First-principles data

When Ba2Pt4Zn3Sn in P-4m2 is calculated with r2SCAN, the Ba-5d N(EF) per eV per Ba atom is 0.43, the Pt-5d N(EF) per eV per Pt atom is 0.28, the Zn-3d N(EF) per eV per Zn atom is 0.007, the Sn-5s N(EF) per eV per Sn atom is 0.051 and the Sn-5p N(EF) per eV per Sn atom is 0.77. We ran r2SCAN on Pd8PtSb2 in C2/m and found that its product of resistivity and electron mean free path along the least favourable axis is 16.7 ×10⁻¹⁶ Ω m². When zinc chromite (100) grown on zinc gallate (100) is calculated with r²SCAN+rVV10, the work of interfacial separation is 5.44 J/m², the closest atomic contact across the interface is 1.98 Å and the interface dipole barrier is -0.608 eV. When CsRbNpO4 in I4mm is calculated with HSE06, the calculated energy band gap is 3.39 eV. We ran r²SCAN+rVV10 on a (10-1)-oriented NSbSr2Zn surface in P21/m (terminated by Sb over Sr, from the bulk band edges) and found that its surface electron affinity χ is 2.90 eV. We ran LDA on a (110)-oriented Pb2SSe3Sn2 surface in P4mm (slab thickness = 6.0 Å) (remark: doubtful: it includes the strain energy of another functional's geometry) and found that its surface energy is 0.29 J/m². We ran r2SCAN on the (101) surface of NaNdO2 in I41/amd (ending in Na over O) (remark: 4f levels left out) and found that its energy separation of unfilled surface states below the conduction-band bottom is 0.35 eV and its isotropic part of the surface stress tensor (positive for tension) is 0.3 N/m. When HfMoN2 in Pnma is calculated with r2SCAN, the unscreened plasma energy of the conduction electrons is 3.10 eV, the minimum unscreened plasma energy over polarizations is 2.55 eV, the lowest plasmon energy is 15.34 eV, the absorptance averaged over the solar spectrum in the opaque limit is 55 %, the luminous transmittance of a 10 nm thick film is 27 % and the width of the hyperbolic region is 0.00 eV.